Computed values

When Pt₂MgBa₂ (Immm) is calculated with r²SCAN, the convex hull distance ΔE_hull is 82 meV/atom, the E_coh per atom is 4.16 eV/atom, the D(E_F) is 0.60 per eV per atom, the band value of the electronic specific heat coefficient is 7.15 mJ/(mol K²), the calculated density is 8.33 g/cm³ and the energy of formation including the spin-orbit interaction is -0.691 eV/atom.

When PtPd₂Cr (P4/mmm) is calculated with r²SCAN, the convex hull distance ΔE_hull is 12 meV/atom, the E_coh per atom is 4.57 eV/atom, the D(E_F) is 1.22 per eV per atom, the band value of the electronic specific heat coefficient is 11.48 mJ/(mol K²), the calculated density is 12.91 g/cm³ and the energy of formation including the spin-orbit interaction is -0.224 eV/atom.

When BiMg₃ (P6₃/mmc) is calculated with r²SCAN, the convex hull distance ΔE_hull is 122 meV/atom, the E_coh per atom is 1.93 eV/atom, the D(E_F) is 0.40 per eV per atom, the band value of the electronic specific heat coefficient is 3.72 mJ/(mol K²), the calculated density is 4.86 g/cm³ and the energy of formation including the spin-orbit interaction is -0.056 eV/atom.

We ran r²SCAN on Pt₂Ni (Pnma) and found that its convex hull distance ΔE_hull is 23 meV/atom, its E_coh per atom is 5.44 eV/atom, its D(E_F) is 0.89 per eV per atom, its band value of the electronic specific heat coefficient is 6.30 mJ/(mol K²), its calculated density is 17.74 g/cm³ and its energy of formation including the spin-orbit interaction is -0.090 eV/atom.

We ran r²SCAN on AgLa₅Si₃ (P6̄2m) and found that its convex hull distance ΔE_hull is 91 meV/atom, its E_coh per atom is 4.62 eV/atom, its D(E_F) is 0.41 per eV per atom, its band value of the electronic specific heat coefficient is 8.73 mJ/(mol K²) and its calculated density is 5.85 g/cm³.

We ran r²SCAN on RhZn13 (C2/m) and found that its convex hull distance ΔE_hull is 0.0 meV/atom, its E_coh per atom is 1.90 eV/atom, its D(E_F) is 0.20 per eV per atom, its band value of the electronic specific heat coefficient is 6.6 mJ/(mol K²) and its calculated density is 7.93 g/cm³.

When PdRh₂Ge₂ (P4/mbm) is calculated with r²SCAN, the convex hull distance ΔE_hull is 79 meV/atom, the E_coh per atom is 5.00 eV/atom, the D(E_F) is 0.38 per eV per atom, the band value of the electronic specific heat coefficient is 4.50 mJ/(mol K²) and the calculated density is 10.51 g/cm³.

When CoTi₅As₂ (I4/mcm) is calculated with r²SCAN, the convex hull distance ΔE_hull is 68 meV/atom, the E_coh per atom is 4.97 eV/atom, the D(E_F) is 0.90 per eV per atom, the band value of the electronic specific heat coefficient is 17.04 mJ/(mol K²) and the calculated density is 6.09 g/cm³.

When CdEr₂Ge₂ (P4/mbm) is calculated with r²SCAN, the convex hull distance ΔE_hull is 0.0 meV/atom, the D(E_F) is 0.27 per eV per atom, the band value of the electronic specific heat coefficient is 3.20 mJ/(mol K²) and the calculated density is 9.11 g/cm³.

We ran r²SCAN on Nb₃Ba₄O₁₂ (P6₃mc) and found that its convex hull distance ΔE_hull is 84 meV/atom, its E_coh per atom is 6.28 eV/atom, its D(E_F) is 0.34 per eV per atom, its band value of the electronic specific heat coefficient is 15.4 mJ/(mol K²) and its calculated density is 5.99 g/cm³.

We ran r²SCAN on Fe₂TaTi (P4/mmm) and found that its convex hull distance ΔE_hull is 35 meV/atom, its E_coh per atom is 5.62 eV/atom, its D(E_F) is 0.53 per eV per atom, its band value of the electronic specific heat coefficient is 5.00 mJ/(mol K²), its calculated density is 10.26 g/cm³ and its energy of formation including the spin-orbit interaction is -0.138 eV/atom.

We ran r²SCAN on Sn₄Ag₃CaSr₂ (P4̄m2) and found that its convex hull distance ΔE_hull is 103 meV/atom, its E_coh per atom is 3.16 eV/atom, its D(E_F) is 0.49 per eV per atom, its band value of the electronic specific heat coefficient is 11.5 mJ/(mol K²), its calculated density is 6.15 g/cm³ and its energy of formation including the spin-orbit interaction is -0.427 eV/atom.

When RuCoP (F4̄3m) is calculated with r²SCAN, the convex hull distance ΔE_hull is 90 meV/atom, the E_coh per atom is 5.20 eV/atom, the D(E_F) is 1.07 per eV per atom, the band value of the electronic specific heat coefficient is 7.53 mJ/(mol K²) and the calculated density is 8.35 g/cm³.

We ran r²SCAN on Ca3AgAu6Ge4 (Imm2) and found that its convex hull distance ΔE_hull is 20 meV/atom, its E_coh per atom is 3.74 eV/atom, its D(E_F) is 0.31 per eV per atom, its band value of the electronic specific heat coefficient is 10.1 mJ/(mol K²), its calculated density is 10.08 g/cm³ and its energy of formation including the spin-orbit interaction is -0.525 eV/atom.

When La2CuGe3 (Pmm2) is calculated with r²SCAN, the convex hull distance ΔE_hull is 35 meV/atom, the E_coh per atom is 4.69 eV/atom, the D(E_F) is 0.46 per eV per atom, the band value of the electronic specific heat coefficient is 6.42 mJ/(mol K²) and the calculated density is 6.82 g/cm³.

We ran r²SCAN on Sn₂In₆Ag (C2/m) and found that its convex hull distance ΔE_hull is 94 meV/atom, its E_coh per atom is 2.57 eV/atom, its D(E_F) is 0.43 per eV per atom, its band value of the electronic specific heat coefficient is 9.00 mJ/(mol K²), its calculated density is 7.15 g/cm³ and its energy of formation including the spin-orbit interaction is 0.073 eV/atom.

We ran r²SCAN on Mg₇La₄Ge₆ (C2/m) and found that its convex hull distance ΔE_hull is 0.0 meV/atom, its E_coh per atom is 3.66 eV/atom, its D(E_F) is 0.29 per eV per atom, its band value of the electronic specific heat coefficient is 11.7 mJ/(mol K²) and its calculated density is 4.76 g/cm³.

When ZnRu₂Sb (Fm3̄m) is calculated with r²SCAN, the convex hull distance ΔE_hull is 50 meV/atom, the E_coh per atom is 4.28 eV/atom, the D(E_F) is 0.30 per eV per atom, the band value of the electronic specific heat coefficient is 2.88 mJ/(mol K²), the calculated density is 10.93 g/cm³ and the energy of formation including the spin-orbit interaction is -0.119 eV/atom.

When SnRh₉Hf₂ (P4/mmm) is calculated with r²SCAN, the convex hull distance ΔE_hull is 2 meV/atom, the E_coh per atom is 6.03 eV/atom, the D(E_F) is 0.73 per eV per atom, the band value of the electronic specific heat coefficient is 20.6 mJ/(mol K²), the calculated density is 12.89 g/cm³ and the energy of formation including the spin-orbit interaction is -0.612 eV/atom.

We ran r²SCAN+rVV10 on La6Bi3As2Te (C2/m) and found that its convex hull distance ΔE_hull is 26 meV/atom, its E_coh per atom is 5.04 eV/atom, its D(E_F) is 0.24 per eV per atom, its band value of the electronic specific heat coefficient is 6.8 mJ/(mol K²), its calculated density is 7.19 g/cm³ and its energy of formation including the spin-orbit interaction is -1.569 eV/atom.

When ZnAuZr₂ (I4/mmm) is calculated with r²SCAN, the convex hull distance ΔE_hull is 64 meV/atom, the E_coh per atom is 4.47 eV/atom, the D(E_F) is 0.72 per eV per atom, the band value of the electronic specific heat coefficient is 6.76 mJ/(mol K²), the calculated density is 9.71 g/cm³ and the energy of formation including the spin-orbit interaction is -0.422 eV/atom.

We ran r²SCAN on Al₂AuPt₂ (P4/mbm) and found that its convex hull distance ΔE_hull is 48 meV/atom, its E_coh per atom is 5.23 eV/atom, its D(E_F) is 0.19 per eV per atom, its band value of the electronic specific heat coefficient is 2.25 mJ/(mol K²), its calculated density is 13.83 g/cm³ and its energy of formation including the spin-orbit interaction is -0.819 eV/atom.

When Bi₅La₈Se (I4̄) is calculated with r²SCAN+rVV10, the convex hull distance ΔE_hull is 60 meV/atom, the E_coh per atom is 4.74 eV/atom, the D(E_F) is 0.96 per eV per atom, the band value of the electronic specific heat coefficient is 31.6 mJ/(mol K²), the calculated density is 8.08 g/cm³ and the energy of formation including the spin-orbit interaction is -1.207 eV/atom.

We ran r²SCAN on PtPd₆Sr₃B₂ (R3̄m) and found that its convex hull distance ΔE_hull is 3 meV/atom, its E_coh per atom is 4.65 eV/atom, its D(E_F) is 0.19 per eV per atom, its band value of the electronic specific heat coefficient is 5.5 mJ/(mol K²), its calculated density is 8.83 g/cm³ and its energy of formation including the spin-orbit interaction is -0.633 eV/atom.